- Au1 Br1 Ca2 O2 in R3̄m, neutral Au antisite on the Br site (Au_Br), supercell of 24 atoms: r²SCAN mean outward NN displacement Δr around the defect 0.004 Å, maximum host-atom displacement 0.010 Å
- As1 Cu3 Se4 in Pmn2₁, neutral Cu vacancy (V_Cu) (site 1 of 2), supercell of 32 atoms: r²SCAN mean outward NN displacement Δr around the defect -0.047 Å, maximum host-atom displacement 0.143 Å
- Fe2 Pt9 V1 in P4/mmm, neutral vanadium antisite on the Fe site, supercell of 48 atoms: r²SCAN mean outward NN displacement Δr around the defect -0.006 Å, maximum host-atom displacement 0.013 Å
- H6 Lu1 Na1 Ru1 in F4̄3m, neutral Na vacancy (V_Na), supercell of 36 atoms: r²SCAN mean outward NN displacement Δr around the defect 0.025 Å, maximum host-atom displacement 0.026 Å
- Ca3 La1 Mg4 in P4/mmm, neutral La antisite on the Ca site (La_Ca) (site 1 of 2), supercell of 32 atoms: r²SCAN mean outward NN displacement Δr around the defect -0.001 Å, maximum host-atom displacement 0.038 Å
- SnGeSi14 in I-4m2, neutral Si vacancy (next to 1 Ge and 3 Si), 32-atom cell: GGA-PBEsol mean outward NN displacement Δr around the defect -0.113 Å, maximum host-atom displacement 0.317 Å